Calculated properties

Within rev-vdW-DF2, a 2D sheet of HfSSe (bilayer, one layer rotated by 180°, Se directly above Hf) is found to have an interlayer binding energy of the bilayer of 0.272 J m-2.